Computed values

Calculations on ZrVB3 (space group Cmcm, orthorhombic) with r2SCAN yield a plasma frequency of 3.29 eV, a square root of the mean-square Fermi velocity of 4.51 ×10⁵ m/s, a ρλ of 22.4 ×10⁻¹⁶ Ω m², a lowest plasma frequency ωp of 3.09 eV, a maximum Drude plasma frequency of 3.63 eV and a ρ × λ (best axis) of 17.6 ×10⁻¹⁶ Ω m².

Calculations on Rb2KRhH6 (space group Fm-3m, cubic) with r2SCAN yield an electric field gradient Vzz at Rb of 0.00 ×10²¹ V/m², an electric field gradient Vzz at K of 0.00 ×10²¹ V/m², an electric field gradient Vzz at Rh of 0.00 ×10²¹ V/m², an electric field gradient Vzz at H of 1.14 ×10²¹ V/m², a H quadrupolar asymmetry parameter ηQ of 0.00 and an absolute value of the nuclear quadrupole coupling constant of hydrogen of 0.079 MHz.

Calculations on Ni3Ga2S2 (space group R-3m, rhombohedral) with r2SCAN yield a n(Ni 3d) per atom summed over filled states of 8.8, an occupied Ni 3d band center relative to the Fermi level of -2.38 eV, a n(Ga 4s) per atom summed over filled states of 1.4, an occupied Ga 4s band center relative to the Fermi level of -6.31 eV, a n(Ga 4p) per atom summed over filled states of 2.0 and a n(S 3p) per atom summed over filled states of 4.4.

Calculations on K2NaRhF6 (space group Fm-3m, cubic) with r2SCAN yield a calculated E_gap of 2.65 eV.